strained cells' stresses (r²SCAN+rVV10) predicts that tetragonal CuGa2AsTe2 in I-4m2, tetragonal (temperature: 300, bands: hse06, carriers: holes, doping: 19) has a longitudinal modulus, as AMSET was given it of 106 GPa.

strained cells' stresses (r²SCAN+U) predicts that Cu2Zn3(AsO4)4 in P1 has a longitudinal modulus, as AMSET was given it of 87 GPa.